DFT results

- hexagonal barium carbide (space group #191): PW91 cell volume (3 atoms) 37.98 Å³
- tetragonal Cs2IrI2Cl4 (space group #139): r²SCAN+rVV10 cell volume (18 atoms) 570.1 Å³
- orthorhombic Ga2Al3P4As (space group #44): DFT-HSE06 cell volume (20 atoms) 416.1 Å³, volume per atom 20.81 Å³
- tetragonal TaRh2Cu (space group #123): optB88-vdW cell volume 57.51 Å³, number of formula units Z 1
- YSn3Sb4 (space group Pm-3m): PET-OMAD-S (machine-learned potential) cell volume 230.6 Å³, number of formula units Z 1
- trigonal SbBN2 (space group #156): DFT (LDA) cell volume 103.4 Å³, number of formula units Z 2
- tetragonal LiTlO2 (space group #141): vdW-DF-cx cell volume (16 atoms) 192.2 Å³, volume per atom 12.01 Å³
- cubic InCuSn (space group #216): r²SCAN+rVV10 cell volume 253.0 Å³, number of formula units Z 4
- CoV3O7 (space group R-3): PBE+U cell volume (hexagonal axes) 786.1 Å³, number of formula units Z 6
- tetragonal sodium gallium hydride (space group #141): r²SCANh cell volume 309.8 Å³, number of formula units Z 4
- PdPtNi8 (space group P4/m): DFT-r2SCAN cell volume (Z = 1) 115.5 Å³, volume per atom 11.55 Å³
- Rb2AgAuCl5F (space group Fmm2): DFT-HSE06 cell volume 1144 Å³, number of atoms in the cell 40, volume per atom 28.61 Å³
- Y2Sc4AsS5 (space group P1): PET-MAD-S 1.6 (machine-learned potential) cell volume (12 atoms) 232.5 Å³
- monoclinic ZrPdTe4 (space group #12): MACE-MPA-0 (machine-learned potential) cell volume 356.7 Å³, number of formula units Z 2, volume per atom 29.73 Å³
- monoclinic CaAs2 (space group #11): vdW-DF2 cell volume 153.0 Å³, number of atoms in the cell 6
- orthorhombic BaCu2Al3 (space group #63): DFT-r2SCAN cell volume (Z = 4) 457.4 Å³
- monoclinic Nb4Ta2C3 (space group #12): DFT-PBE cell volume 253.9 Å³, number of formula units Z 2
- orthorhombic Si2CGe (space group #25): DFT-PBEsol cell volume 61.46 Å³, number of atoms in the cell 4
- orthorhombic Rb2PdBr3I (space group #38): DFT-HSE06 cell volume (14 atoms) 571.5 Å³
- orthorhombic Ta2NbCN2 (space group #38): MACE-MPA-0 (machine-learned potential) cell volume (12 atoms) 138.8 Å³, volume per atom 11.57 Å³
- Sn4As (space group I4/mmm): AM05 cell volume (Z = 2) 251.4 Å³
- monoclinic RbZn2VMoO8 (space group #14): DFT-r2SCAN cell volume (Z = 4) 947.4 Å³
- 2H-silicon carbide: non-SCC DFTB (tight binding) cell volume (4 atoms) 42.23 Å³
- monoclinic CsRbLi2ZrSe4 (space group #3): r²SCAN+D3(BJ) cell volume 272.8 Å³, number of formula units Z 1
- In5AlN6 (space group P-4m2): PET-OMat-S (machine-learned potential) cell volume (Z = 1) 180.6 Å³
- trigonal AgScSe2 (space group #164): r²SCAN+rVV10 cell volume 85.68 Å³, number of formula units Z 1
- hexagonal K2CdZnBi2 (space group #187): DFT-r2SCAN cell volume (6 atoms) 213.7 Å³
- La3Rh2Pt (space group Pnma): DFT-r2SCAN cell volume 581.8 Å³, number of atoms in the cell 24, volume per atom 24.24 Å³
- monoclinic BaGe3Se4 (space group #6): r²SCAN+rVV10 cell volume (8 atoms) 210.2 Å³
- hexagonal CaLa2Au6 (space group #191): DFT-r2SCAN cell volume (9 atoms) 214.7 Å³, volume per atom 23.85 Å³
- monoclinic Mg3ZnIn (space group #12): DFT-PBEsol cell volume (Z = 4) 410.7 Å³, volume per atom 20.53 Å³
- hexagonal LaZnGa (space group #194): DFT-r2SCAN cell volume 140.7 Å³, number of formula units Z 2, volume per atom 23.45 Å³